Simulation summary

r2SCAN+SOC predicts that Sr2BiTaO6 (P4mm) has a VB spin splitting of 4 meV, a conduction-band spin splitting Δc of 37 meV and a conduction-band spin-splitting coefficient α of 0.42 eV Å. DFT-r2SCAN gives Sc2Ni2Ga (Immm) a stiffness matrix element C44 of 16.2 GPa, a stiffness matrix element C55 of 43.2 GPa and a stiffness matrix element C66 of 74.7 GPa. DFT-r2SCAN predicts that WFe2B4 (Immm) has a maximum ρλ over the transport axes of 21.9 ×10⁻¹⁶ Ω m². r2SCAN+rVV10 gives WSb2Se5 (R3m) a density ρ of 6.36 g/cm^3, an energy above the convex hull of competing phases of 297 meV per atom, an E_coh per atom of 3.55 eV per atom and a N(EF) of 0.23 per eV per atom.